La3Pd4Zn4 [Immm] was studied in r2SCAN, where its hyperbolic bandwidth equals 0.00 eV and its average interband dielectric loss factor ε″ over the 800–2500 nm band equals 46.
Within r2SCAN, barium calcium cobalt nitride (BaCa4Co2N4) [P4/ncc] is found to have a V_zz at the N nucleus of 2.09 ×10²¹ V/m², an electric field gradient asymmetry η at the nitrogen nucleus of 0.80, a modulus of the nitrogen nuclear quadrupole coupling e²Qq/h of 1.03 MHz and a highest zero-field quadrupole resonance frequency of the N nuclei of 0.981 MHz.
Within DD-r²SCANH, Bi substituting for Se (site 3 of 4) in In8Te3Se4S [P3m1] (1 in 12) (remark: doubtful) is found to have a calculated largest gap near E_F of 0.552 eV and a net μ_spin per cell of 1 μ_B.
Within r²SCAN+U+rVV10, CdCoBr4 [C2221] is found to have a net magnetization of 0.00 μ_B/atom.
Within r²SCAN+rVV10, amorphous SiC:H (8 at.% Si, 66 at.% C and 26 at.% H, 2.274 g/cm3) (remark: a learned potential made the glass) is found to have a p of 8.0 GPa.
Within PBEsol+DMFT at 600 K with a fixed double counting, CoNi6Ga intermetallic [P4/mmm] is found to have a spectral weight on magnetic ions normalised to the total at the poorer edge of the DMFT energy gap, assigned 0 if there is no gap or a broad band sets it of 0.00 %.
C12H16Cl2CuN4O4 [P2_1/c] was studied in r²SCAN+rVV10, where its ΔE_hull equals 174 meV atom⁻¹, its atomization energy per atom equals 4.68 eV atom⁻¹ and its density ρ equals 1.80 g cm⁻³.
Ba8IrPt2In intermetallic [P2/m] was studied in r2SCAN, where its 5s-projected electron count per In site in the occupied bands equals 1.7, its DOS-weighted average of E − E_F over occupied In 5s states equals -5.07 eV, its 5p-projected electron count per In site in the occupied bands equals 3.1 and its DOS-weighted average of E − E_F over occupied In 5p states equals -0.78 eV.
Within MS2, Cd at the Au position (Cd_Au) (site 2 of 2) in MgAu6Ag intermetallic [P-6m2] (1 in 18) (remark: doubtful) is found to have an electronic density of states near the Fermi level (within about 0.4 eV) of 0.323 states/eV per atom.
Within PET-OMat-S (machine-learned potential), TaMn4Ru [F-43m] (remark: without LO-TO splitting) is found to have a highest Γ-point phonon frequency of 277 1/cm.
Within optB88-vdW, NiAs-type IrSn [P63/mmc] (+1.5% biaxial strain in the (11-20) plane, other dimensions held) is found to have an electronic density of states near the Fermi level (within about 0.2 eV) of 0.404 states/eV per atom, an average v_F of 7.508 10⁵ m/s, a strain energy E_s of 9.425 meV atom⁻¹ and a half-trace of the in-plane stress tensor (compression negative) of 4.925 GPa.
amorphous Fe56B25P19 was studied in r2SCAN (remark: a learned potential made the glass), where its density ρ equals 6.384 g cm⁻³, its average coordination number Z equals 10.7, its average bond distance equals 2.377 Å and its formation energy equals -0.0558 eV atom⁻¹.
K3TmSc2S6 [C2/m] was studied in r2SCAN, where its formation energy from the elements equals -2.08 eV atom⁻¹.
Within MS-B86bl, MgZrZn6 intermetallic [P4/mmm] is found to have an electronic density of states near the Fermi level (within about 0.2 eV) of 0.533 states/eV per atom.
Within r2SCAN, Sc2Se2S [Immm] is found to have a Pugh's ductility index (B/G) of 1.49, a longitudinal speed of sound of 5.15 km/s, a shear sound velocity of 3.07 km/s, an average sound velocity of 3.39 km/s, a Debye temperature T_D of 354 K and a κ_L,min of 0.77 W/m·K.
silver cobalt fluoride (Ag4CoF7) [P-1] was studied in HSE06, where its calculated band gap equals 1.65 eV.
Within r2SCAN, yttrium zirconium phosphide (Y3ZrP4) [Cmmm] is found to have an Im ε_inter at ħω = 3 eV of 11 and an Im ε_inter at ħω = 5 eV of 9.2.
Ba3PdGa2 intermetallic [C2/c] was studied in r2SCAN, where its bare plasma frequency ω_pl equals 1.86 eV, its root mean square (RMS) electron velocity on the Fermi surface equals 3.12 ×10⁵ m/s, its interconnect figure of merit ρλ equals 47.4 ×10⁻¹⁶ Ω m², its ω_p,min equals 1.29 eV, its maximum plasma energy ħω_p equals 2.64 eV and its ρλ product along the best axis equals 25.3 ×10⁻¹⁶ Ω m².
zinc indium sulfide (Zn2In2S5) [P6_3mc] was studied in r2SCAN, where its r²SCAN energy gap without spin-orbit interaction equals 0.39 eV. When it is measured, the optical gap is 2.5 eV (hexagonal, 300 K, from fundamental absorption edge).
Interstitial H in Ho2Si4CN6 [P21/c] (in the growth that favours it most) was studied in r²SCAN with HSE06 band edges, where its defect formation energy with E_F halfway between the VBM and CBM equals 1.34 eV.
La2CuAgGe2 [P-6m2] was studied in HSE06 (remark: doubtful: it includes the strain energy of another functional's geometry), where its formation energy from the elements equals -0.73 eV atom⁻¹.
ordered YIn0.75Al0.25 [P4/mmm] was studied in r2SCAN, where its Im ε_inter at ħω = 0.5 eV equals 16, its Im ε_inter at ħω = 0.75 eV equals 21, its Im ε_inter at ħω = 1 eV equals 32, its Im ε_inter at ħω = 1.25 eV equals 40, its Im ε_inter at ħω = 1.5 eV equals 36 and its Im ε_inter at ħω = 2 eV equals 26.
RuRh2NiAl4 [P4mm] was studied in SG4, where its electronic density of states near the Fermi level (within about 0.2 eV) equals 0.274 states/eV per atom.
Within HSEsol, Al3As2Sb [Pmn21] is found to have a calculated band gap of 1.26 eV.
Within r2SCAN, orthorhombic Ni3Sb is found to have a real part of the dielectric function at 633 nm of -4.7 and an imaginary part of the dielectric constant at a wavelength of 633 nm of 13.
Within r²SCAN+rVV10, TlDyIn2Cl6 [R3] is found to have an E(VB) − E(VB−1) of 0.30 eV.
Within r²SCAN+rVV10, C7H12Ag3N3O6S [P-1] is found to have a Pugh's ductility index (B/G) of 3.39, a longitudinal speed of sound of 3.85 km/s, a shear sound velocity of 1.77 km/s, an average sound velocity of 2.00 km/s, a Debye temperature T_D of 278 K and a κ_L,min of 0.90 W/m·K.
La6Sn2SbTe3 [C2/m] was studied in r²SCAN+rVV10, where its 5s-projected electron count per Te site in the occupied bands equals 1.6, its DOS-weighted average of E − E_F over occupied Te 5s states equals -11.82 eV, its 5p-projected electron count per Te site in the occupied bands equals 4.5 and its DOS-weighted average of E − E_F over occupied Te 5p states equals -3.57 eV.
Positive charge carriers (holes) in BaSi7P10 [P1] was studied in r²SCAN + SOC (remark: The undoped crystal's own electrons and holes change the coefficient by 10 μV/K or more up to 10¹⁸ per cm³ at 900 K, and the second set's often at heavier doping and lower temperature too. Those values hang on the gap, and on giving electrons and holes the same relaxation time. r2SCAN usually makes a gap too narrow. HSE06 gives these bands a gap of 1.38 eV), where its Seebeck coefficient at 900 K and a carrier concentration of 1e+18 cm⁻³ equals 194 uV/K, its Seebeck coefficient at 900 K and a carrier concentration of 1e+19 cm⁻³ equals 500 uV/K, its Seebeck coefficient at 900 K and a carrier concentration of 1e+20 cm⁻³ equals 312 uV/K and its Seebeck coefficient at 900 K and a carrier concentration of 1e+21 cm⁻³ equals 116 uV/K.
Ba2TiGeO6 [Fm-3m] was studied in PET-OMat-S (machine-learned potential), where its polycrystalline P-wave velocity equals 6.733 km/s, its polycrystalline transverse sound velocity equals 3.944 km/s and its θ_D^el equals 556.5 K.
ScPt2Ni [P4/mmm] was studied in PBEsol, where its net magnetization equals 0.11 μ_B/atom.
Within r2SCAN, potassium niobium fluoride (K2NbF7) [P2_1/c] is found to have an average net Bader charge per K atom of 0.92 e, an average net Bader charge per Nb atom of 3.15 e and an average net Bader charge per F atom of -0.71 e.